At the DFT (PBE) level, AuSn3 [Pm-3m, No. 221] shows a conventional cell volume (Z = 1) of 99.85 Å³.

At the r2SCAN meta-GGA level, Rh2UO6 [P42/mnm] shows a conventional cell volume (Z = 2) of 212.6 Å³ and a volume per atom of 11.81 Å³.

At the PET-OMAD-S (machine-learned potential) level, TiTaSi [I4/mmm, No. 139] shows a conventional cell volume of 195.0 Å³, a number of formula units Z of 4 and a volume per atom of 16.25 Å³.

According to DFT (PBE), CaMg2As2 [P-3m1] has a conventional cell volume of 118.7 Å³, a number of atoms in the cell of 5 and a volume per atom of 23.75 Å³.

According to r2SCAN meta-GGA, Hg2CdZnS4 [I-42m] has a conventional cell volume (16 atoms) of 384.6 Å³ and a volume per atom of 24.04 Å³.

According to DFT (PBE), Mg2SnZn3S3Se3 [P31m] has a conventional cell volume of 296.7 Å³ and a number of atoms in the cell of 12.

According to r2SCAN+rVV10, Sr2CeThAs4 [P2/m, No. 10] has a conventional cell volume of 230.8 Å³ and a number of formula units Z of 1.

According to r2SCAN meta-GGA, ScAl [P21/m] has a conventional cell volume of 80.66 Å³ and a number of atoms in the cell of 4.

According to r2SCAN+rVV10, CuCdSbSe4 [I-4, No. 82] has a conventional cell volume of 362.0 Å³ and a number of formula units Z of 2.

At the r2SCAN meta-GGA level, Ga5N2As3 [Imm2, No. 44] shows a conventional cell volume (Z = 2) of 351.4 Å³.

At the DFT (PBEsol) level, AlBN2 [R3m] shows a conventional cell volume (hexagonal axes, Z = 3) of 98.35 Å³.

According to DFT (PBEsol), C15 HfV2 [Fd-3m] has a conventional cell volume (Z = 8) of 376.0 Å³ and a volume per atom of 15.67 Å³.

At the PET-MAD-S 1.6 (machine-learned potential) level, PtCd2 [Fm-3m, No. 225] shows a conventional cell volume (12 atoms) of 260.6 Å³.

According to SevenNet-0 (machine-learned potential), KSnO3 [P4mm, No. 99] has a conventional cell volume (Z = 1) of 87.44 Å³ and a volume per atom of 17.49 Å³.

According to DFT-LDA, PtCuSn2 [P-3m1, No. 164] has a conventional cell volume (4 atoms) of 75.12 Å³.

At the DFT (PBEsol) level, CaInAuAl [Cmc2_1, No. 36] shows a conventional cell volume (16 atoms) of 339.3 Å³.

At the r2SCAN+rVV10 level, Sc2Ge3Br12 [Pm, No. 6] shows a conventional cell volume (17 atoms) of 504.4 Å³.

According to MACE-MPA-0 (machine-learned potential), Cd2SeTe [Amm2, No. 38] has a conventional cell volume of 228.3 Å³, a number of formula units Z of 2 and a volume per atom of 28.53 Å³.

At the PET-OMat-S (machine-learned potential) level, TaW3 [Cmmm, No. 65] shows a conventional cell volume of 132.8 Å³ and a number of formula units Z of 2.

At the r2SCAN meta-GGA level, Y2HfH7 [P-3m1, No. 164] shows a conventional cell volume (10 atoms) of 94.30 Å³ and a volume per atom of 9.430 Å³.

At the HSE06 hybrid DFT level, HfIr2Ga [Fmmm, No. 69] shows a conventional cell volume (16 atoms) of 248.6 Å³.

At the HSEsol level, Mg2As2O7 [Fd-3m] shows a conventional cell volume (Z = 8) of 822.8 Å³.

According to optB88-vdW, Ge2Si [I4/mmm] has a conventional cell volume (Z = 2) of 122.2 Å³.

At the rev-vdW-DF2 level, strontiofluorite (SrF2) shows a conventional cell volume (12 atoms) of 196.0 Å³.

At the SevenNet-0 (machine-learned potential) level, SrAg2GaSn [I4mm, No. 107] shows a conventional cell volume (Z = 2) of 244.1 Å³.

At the r2SCAN meta-GGA level, Sc4Ga3N7 [Immm] shows a conventional cell volume (Z = 2) of 296.0 Å³.

According to DFT (PBEsol), In2PAs [Pmn2_1, No. 31] has a conventional cell volume (8 atoms) of 213.9 Å³.

At the PBE+D3(BJ) level, Ga2SeTe2 [R-3m, No. 166] shows a conventional cell volume (hexagonal axes) of 363.5 Å³ and a number of formula units Z of 3.

According to DFT (PBE), In2B2N3Sb [Amm2, No. 38] (remark: doubtful) has a conventional cell volume of 355.5 Å³, a number of atoms in the cell of 16 and a volume per atom of 22.22 Å³.

At the r2SCAN meta-GGA level, PbZn3Se2Te2 [Cm, No. 8] shows a conventional cell volume (16 atoms) of 455.7 Å³.

At the r2SCAN meta-GGA level, Ca2Hg3Cu2 [C2/m] shows a conventional cell volume (Z = 2) of 302.5 Å³ and a volume per atom of 21.61 Å³.

According to r2SCAN meta-GGA, TaFePt2 [I4/mmm] has a conventional cell volume of 119.0 Å³ and a number of atoms in the cell of 8.